DFT results

DFT (r2SCAN) predicts that PdAgGa4 (Fddd) has a colour CIELAB (L*) of 87, a colour CIELAB (a*) of -4, a colour CIELAB (b*) of 2 and a colour CIELAB (C*) of 4.

DFT (r2SCAN) predicts that Bi1 Cu1 O1 Te1 (P4/nmm) has a mean phonon frequency of 148 cm-1, a Debye temperature of the mean phonon frequency of 284 K, a widest phonon gap of 34 cm-1, a zero point energy of 27.5 meV/atom and an isochoric specific heat at 298 K of 0.226 J/(g K).

SevenNet-0 (machine-learned potential) predicts that As2 Ca1 (P2_1/m) (remark: doubtful: it relaxed to a cell whose proportions differ from the given one's by over 8%) has a lowest optical phonon at the zone centre (negative if imaginary) of 52.43 cm⁻¹.

PBE0 gives the Al–Ga complex (AlZr–GaHf) in ordered Hf0.5Zr0.5O2 (Pc) (ordered alloy) a binding energy (positive if they attract) (Al_Zr(-1) + Ga_Hf(-1) → Al_Zr–Ga_Hf(-2)) of 0.14 eV.

r2SCAN+rVV10 predicts that ordered Hg0.25Cd0.75S (Pmn2_1) (at T = 300 K) has a lattice thermal conductivity (a) of 1.8 W/(m K), a lattice thermal conductivity (b) of 1.5 W/(m K) and a lattice thermal conductivity (c) of 1.8 W/(m K).

DFT (r2SCAN) gives Zr2V3Co (Amm2) a states at the Fermi level of 0.92 per eV per atom.

LDA (VWN) gives Cu1 H1 Li1 (P4/mmm) a calculated band gap of 0.00 eV.

r2SCAN with HSE06 band edges gives Fe on Ge's site in CaGe2O5 (P-1) (site 1b at 0 0 0.5) a unpaired electrons (charge +1) of 3, a unpaired electrons (charge 0) of 4 and a unpaired electrons (charge -1) of 5.

r2SCAN+rVV10 gives the 2D heterostructure MoSTe/MoSe2 a binding energy of 17.9 meV/Å², a spacing of 3.73 Å and an interface dipole of -0.118 eV.

SevenNet-0 (machine-learned potential) predicts that Mn1 O3 Sr2 (Immm) (-0.5% [010] uniaxial strain) has a lowest optical phonon at the zone centre (negative if imaginary) of 67.45 cm⁻¹.

r2SCANh predicts that Ba1 O8 P2 Te1 (C2/m) has a calculated smallest direct gap of 4.290 eV.

AMSET without the carriers' screening of phonons (r2SCAN's bands fitted to HSE06's, with spin-orbit coupling) predicts that gamma′-GaSe (temperature: 900, bands: hse06, carriers: holes, doping: 19) has a Seebeck coefficient with 10¹⁹ holes per cm³ at 900 K by AMSET of 479 μV/K, a peak power factor with holes at 900 K by AMSET of 9.5 μW/(cm K²), a peak power factor with holes at 900 K by AMSET along the best axis of 14.7 μW/(cm K²), a ratio of the best axis's peak power factor with holes at 900 K by AMSET to the worst axis's at that doping of 2.2 and a peak figure of merit with holes at 900 K for an assumed lattice of 0.65.

r2SCAN+rVV10 predicts that K1 Na2 Rb1 S2 (P4mm) (at T = 300 K) has a cubic forces at classical thermal displacements percent of harmonic of 24, a four phonon percent of heat carrying phonons scattering of 14 and a tunnelling percent of conductivity of 8.

DFT (r2SCAN) gives Na1 P1 (P2_12_12_1) (at T = 300 K) a lattice thermal conductivity of 1.0 W/(m K), an isotopically pure lattice thermal conductivity of 1.0 W/(m K), a lattice thermal conductivity in 100 nm grains of 0.93 W/(m K), a lattice thermal diffusivity of 0.59 mm²/s, an isochoric heat capacity of 1.78 MJ/(m³ K) and a heat capacity weighted anharmonic linewidth percent of frequency of 4.7.

DFT (r2SCAN) predicts that Pt6 Sc1 V1 (P4/mmm) has an electrons per atom (filled shells, Sc 3d) of 1.8, a band centre from the Fermi level (filled shells, Sc 3d) of -3.33 eV, an electrons per atom (filled shells, V 3d) of 3.7, a band centre from the Fermi level (filled shells, V 3d) of -2.35 eV, an electrons per atom (filled shells, Pt 5d) of 8.9 and a band centre from the Fermi level (filled shells, Pt 5d) of -3.68 eV.

r2SCAN+rVV10 shifted to the HSE06 gap predicts that Li1 Nb1 Rb2 S4 (Fddd) has a refractive index at 589 nm (along a) of 2.26, a refractive index at 589 nm (along b) of 2.20 and a refractive index at 589 nm (along c) of 2.15.

r2SCAN shifted to the HSE06 gap predicts that SrPtRhO6 (P312) has a calculated onset above band gap of 0.13 eV, an onset of direct absorption at 10 per μm of 0.92 eV, a direct absorption at 589 nm of 7.7 per μm and an efficiency of an ideal solar cell 0.5 μm thick by direct absorption of 16.7 %.

r2SCAN with HSE06 band edges gives an Al self-interstitial (Al_i) in B1 AlN (remark: further charges may be stable) a zero phonon line (hole capture at charge +2) of 3.08 eV, a relaxation energy (hole capture at charge +2) of 1.56 eV, a mean phonon energy (hole capture at charge +2) of 65 meV, a lower bound on the Huang Rhys factor (hole capture at charge +2) of 24.1, a classical barrier to nonradiative capture (hole capture at charge +2) of 0.37 eV and an emission peak if radiative (hole capture at charge +2) of 1.52 eV.

DFT (r2SCAN) predicts that As1 P1 Si1 Zn1 (I2_12_12_1) has a volume of 20.1 Å³ per atom.

DFT (r2SCAN) predicts that the YC2/SiGe(001) interface has an interface energy of -0.16 J/m².

r2SCAN+rVV10 gives P63/mmc Zr(0001) on F-43m AlAs(110) a shortest distance across of 2.63 Å and an interface dipole of -0.04 eV.

DFT (r2SCAN) predicts that La3 Pt2 Si4 (C2/m) has a states at the Fermi level of 0.45 per eV per atom.

DFT (r2SCAN) predicts that Al2TeO6 (P321) has a bulk over shear modulus of 1.63, a longitudinal sound speed of 8.50 km/s, a transverse sound speed of 4.94 km/s, a mean sound speed of 5.48 km/s, a Debye temperature of 767 K and a minimum lattice thermal conductivity of 2.3 W/(m K).

r2SCAN shifted to the HSE06 gap gives Cs2 Ge1 Li2 O4 (P-1) an onset of direct absorption at 1 per μm of 5.78 eV, a calculated onset above band gap of 0.46 eV, an onset of direct absorption at 10 per μm of 6.48 eV, a direct absorption at 589 nm of 0.00 per μm and an efficiency of an ideal solar cell 0.5 μm thick by direct absorption of 0.0 %.

r2SCAN+U gives Co1 O3 V1 (P-1) a vibrational free energy (50 K) of 69 meV/atom, a vibrational free energy (100 K) of 68 meV/atom, a vibrational free energy (200 K) of 61 meV/atom, a vibrational free energy (298 K) of 47 meV/atom, a vibrational free energy (600 K) of -32 meV/atom and a vibrational free energy (1000 K) of -193 meV/atom.

DFT (LDA) gives Mg1 O3 Si1 (R32) a lowest optical phonon at the zone centre (negative if imaginary) of 230.6 cm⁻¹.

DFT (r2SCAN) predicts that Cu1 Sb4 Sc2 (P-4m2) has a field gradient Vzz (Sc) of 0.19 ×10²¹ V/m², a field gradient's asymmetry (Sc) of 0.28, a quadrupole coupling size (Sc) of 1.03 MHz, a highest NQR line (Sc) of 0.220 MHz, a field gradient Vzz (Cu) of 0.91 ×10²¹ V/m² and a field gradient's asymmetry (Cu) of 0.00.

vdW-DF2 gives Br1 O1 Ti1 (Pmmn) a formation energy of -2.33 eV per atom.

DFT (r2SCAN) predicts that Ti5Ru6Zn (Immm) has an interband ε2 (0.5 eV) of 51, an interband ε2 (0.75 eV) of 29, an interband ε2 (1 eV) of 17, an interband ε2 (1.25 eV) of 13, an interband ε2 (1.5 eV) of 23 and an interband ε2 (2 eV) of 31.

r2SCAN+rVV10 gives As1 Cl6 Cs1 Sr1 (P312) a distance to the next valence band of 0.84 eV.

HSE06 with spin–orbit coupling predicts that negative charge carriers (e⁻) in Ag1 In1 Te4 Zn2 (I-42m) has a highest power factor over relaxation time (with a coefficient of at least 100 microvolt per K, 600 K) of 3.4 ×10¹⁰ W/(m K² s) and a highest power factor over relaxation time (with a coefficient of at least 100 microvolt per K, 900 K) of 8.8 ×10¹⁰ W/(m K² s).

WC predicts that a two-dimensional crystal of Nb1 Te4 W1 has a density of states within about 0.2 eV of the Fermi level of 0.696 states/eV per atom.